{"formula": "C14H12CdO8S", "sg": "P2/c", "xc": "r2SCAN+rVV10", "unit-cell volume [Å³]": 722.9, "number of atoms in the cell": 72, "volume per atom [Å³]": 10.04}
{"formula": "AgDyAs2", "sg": "P4/nmm", "xc": "r2SCAN meta-GGA", "conventional cell volume (Z = 2) [Å³]": 162.7}
{"formula": "Co5Rh2Ir", "sg": "I4/mmm", "xc": "r2SCAN meta-GGA", "unit cell volume [Å³]": 199.0, "number of atoms in the cell": 16, "volume per atom [Å³]": 12.44}
{"formula": "ZnGa2SnP4", "sg": "Pm", "xc": "HSE06 hybrid DFT", "cell volume [Å³]": 172.6, "number of formula units Z": 1}
{"formula": "TaSbO5", "sg": "I4mm", "xc": "DFT-LDA", "volume of the conventional unit cell [Å³]": 255.9, "number of atoms in the cell": 14}
{"formula": "Hg3Sn3Se2Te4", "sg": "Cm", "xc": "DFT (PBEsol)", "unit-cell volume (Z = 2) [Å³]": 656.3}
{"formula": "Au7Fe2Nb", "sg": "P4/nmm", "xc": "r2SCAN meta-GGA", "volume of the unit cell [Å³]": 327.6, "number of formula units Z": 2}
{"formula": "ZnGe2Se3", "sg": "R3m", "xc": "r2SCAN+rVV10", "unit-cell volume (hexagonal axes, Z = 3) [Å³]": 415.1}
{"formula": "Ge2SbGaTe5", "sg": "P3m1", "xc": "rVV10", "volume of the conventional unit cell [Å³]": 269.6, "number of formula units Z": 1, "volume per atom [Å³]": 29.95}
{"formula": "ZnHgCd2Te4", "sg": "Pmm2", "xc": "HSE06 hybrid DFT", "unit cell volume [Å³]": 269.3, "number of formula units Z": 1}
{"formula": "cubic elpasolite FeNaCs2F6", "xc": "MACE-MPA-0 (machine-learned potential)", "cell volume [Å³]": 719.9, "number of formula units Z": 4, "volume per atom [Å³]": 18.00}
{"formula": "PtPd2Ge2", "sg": "Cmc21", "xc": "DFT (PBEsol)", "cell volume V (Z = 4) [Å³]": 310.5}
{"formula": "alpha-cesium antimony chloride", "sg": "P321", "xc": "rev-vdW-DF2", "unit cell volume (14 atoms) [Å³]": 455.1}
{"formula": "Sr2BN2Br", "sg": "R-3m", "xc": "DFT (PBE)", "cell volume V (hexagonal axes) [Å³]": 398.9, "number of atoms in the cell": 18}
{"formula": "Cd12S9Te2Se", "sg": "P31m", "xc": "PET-OMat-S (machine-learned potential)", "unit cell volume [Å³]": 672.3, "number of formula units Z": 1, "volume per atom [Å³]": 28.01}
{"formula": "Zr3Si3P8", "sg": "P-6", "xc": "DFT (PBEsol)", "cell volume V (Z = 1) [Å³]": 262.0, "volume per atom [Å³]": 18.71}
{"formula": "ZnMg2O3", "sg": "Cmmm", "xc": "DFT (PBEsol)", "volume of the conventional unit cell (24 atoms) [Å³]": 227.5}
{"formula": "Ac2CoNiO6", "sg": "R-3", "xc": "r2SCAN+U", "unit cell volume (hexagonal axes) [Å³]": 359.4, "number of atoms in the cell": 30}
{"formula": "NaCsClI", "sg": "R3m", "xc": "DFT (PBE)", "unit cell volume (hexagonal axes) [Å³]": 471.3, "number of atoms in the cell": 12}
{"formula": "AlMoWTi", "sg": "F-43m", "xc": "DFT-LDA", "volume of the unit cell [Å³]": 238.8, "number of atoms in the cell": 16}
{"formula": "MgCs4Cl6", "sg": "R-3c", "xc": "r2SCAN meta-GGA", "volume of the conventional unit cell (hexagonal axes) [Å³]": 2356, "number of formula units Z": 6, "volume per atom [Å³]": 35.70}
{"formula": "AlSbSe", "sg": "Pm", "xc": "r2SCAN+rVV10", "unit cell volume (6 atoms) [Å³]": 176.5, "volume per atom [Å³]": 29.41}
{"formula": "NaRuO2", "sg": "C2/m", "xc": "SCAN", "cell volume (8 atoms) [Å³]": 85.36, "volume per atom [Å³]": 10.67}
{"formula": "Mn2La2Si2C", "sg": "C2/m", "xc": "r2SCAN meta-GGA", "unit-cell volume [Å³]": 266.3, "number of atoms in the cell": 14, "volume per atom [Å³]": 19.02}
{"formula": "AlLa5", "sg": "P-62m", "xc": "r2SCAN meta-GGA", "unit cell volume (Z = 1) [Å³]": 196.0, "volume per atom [Å³]": 32.66}
{"formula": "V4ZrHf3C6N2", "sg": "Pm", "xc": "DFT (PBEsol)", "conventional cell volume [Å³]": 165.5, "number of formula units Z": 1, "volume per atom [Å³]": 10.34}
{"formula": "RhLa", "sg": "Cmcm", "xc": "DFT (PBE)", "unit-cell volume [Å³]": 191.3, "number of atoms in the cell": 8, "volume per atom [Å³]": 23.91}
{"formula": "MnCl3 (manganese trichloride)", "sg": "Fddd", "xc": "DFT (PBE)", "cell volume V (64 atoms) [Å³]": 1667}
{"formula": "fcc cobalt", "xc": "r2SCAN meta-GGA", "cell volume [Å³]": 43.29, "number of atoms in the cell": 4, "volume per atom [Å³]": 10.82}
{"formula": "VTi5C6", "sg": "P-3m1", "xc": "DFT (PBEsol)", "volume of the conventional unit cell [Å³]": 116.1, "number of atoms in the cell": 12}
{"formula": "ScNaTe2", "sg": "P63/mmc", "xc": "DFT (PBEsol)", "volume of the unit cell (8 atoms) [Å³]": 227.7}
{"formula": "LiCuPd2Cl6", "sg": "P-1", "xc": "r2SCAN+rVV10", "volume of the conventional unit cell [Å³]": 206.7, "number of formula units Z": 1}